1. CdZnS2 in Cmmm: r2SCAN+rVV10 magnetic moment 0.00 μB per formula unit
2. TiNaO2F in Pna21: DFT (r2SCAN) magnetic moment 0.00 μB per formula unit
3. Ba5Nb4O15 in P-3m1: DFT (r2SCAN) magnetic moment 0.00 μB per formula unit
4. MoV2S6 in P3m1: r2SCAN+rVV10 (remark: the magnetic order is undecided) magnetic moment 1.83 μB per formula unit
5. double perovskite MgLa2GeO6: DFT (r2SCAN) magnetic moment 0.00 μB per formula unit
6. phenakite-type ZnLiAsO4: r2SCAN+rVV10 magnetic moment 0.00 μB per formula unit
7. Sc2SnSe5 in P-6m2: r2SCAN+rVV10 magnetic moment 0.00 μB per formula unit
8. FeMnV2Ta4 in P4/mmm: DFT (r2SCAN) magnetic moment 0.27 μB per formula unit
9. PbCl2-type BaI2: r2SCAN+rVV10 magnetic moment 0.00 μB per formula unit
10. CsLa2I5 in C2/m: r2SCAN+rVV10 magnetic moment 0.00 μB per formula unit
11. Pt9Si in Cmmm: DFT (r2SCAN) magnetic moment 0.00 μB per formula unit
12. ZrFeMnGe2 in I-4m2: DFT (r2SCAN) (remark: another spin order may be lower) magnetic moment 5.07 μB per formula unit
13. Zn2Ti3Hf in P-3m1: hybrid DFT (HSE06) (remark: doubtful; another spin order may be lower) magnetic moment 3.99 μB per formula unit
14. UFr3Cl6 in P21/c: r2SCAN+U magnetic moment 3.0 μB per formula unit
15. NbCuO3 in C2/m: r2SCANh magnetic moment 0.00 μB per formula unit
16. NaSiC2 in F-43m: DFT (r2SCAN) magnetic moment 0.00 μB per formula unit
17. Nd2WO6 in P2/c: r2SCAN+U (remark: 4f moments left out) magnetic moment 0.00 μB per formula unit
18. MnCs2I6 in Fm-3m: DFT (r2SCAN) magnetic moment 3.00 μB per formula unit
19. GeSi4Te2 in R-3m: DFT (r2SCAN) magnetic moment 0.00 μB per formula unit
20. Lu2Hf2O7 in Cm: DFT (PBE) magnetic moment 0.00 μB per formula unit
21. Cr4CaRbAs4 in P4/mmm: DFT (PBE) (remark: another spin order may be lower) magnetic moment 9.94 μB per formula unit
22. Mn4NiN5 in I4/mmm: DFT (r2SCAN) magnetic moment 0.00 μB per formula unit
23. PdFe in Pm-3m: PW91 (remark: not the ground state) magnetic moment 3.37 μB per formula unit
24. Ni7Fe in P-6m2: hybrid DFT (HSE06) magnetic moment 8.38 μB per formula unit
25. ZrVSi in P4/nmm: DFT (PBEsol) magnetic moment 0.00 μB per formula unit
26. SnTi3C in Pm-3m: DFT (r2SCAN) magnetic moment 0.00 μB per formula unit
27. Ti2CaSrO6 in R3: DFT (r2SCAN) magnetic moment 0.00 μB per formula unit
28. AuGe2SbTe4 in Cmmm: r2SCAN+rVV10 magnetic moment 0.00 μB per formula unit
29. HgDy in Pm-3m: LDA+U (remark: other calculations of this phase find no net moment) magnetic moment 4.75 μB per formula unit
30. VO3H2 in C2/c: r2SCAN+U+rVV10 (remark: the magnetic order is undecided) magnetic moment 1.00 μB per formula unit
31. In2MgGe3O10 in Amm2: DFT (r2SCAN) magnetic moment 0.00 μB per formula unit
32. Na3LiV2O7 in C2221: PBE+U magnetic moment 0.00 μB per formula unit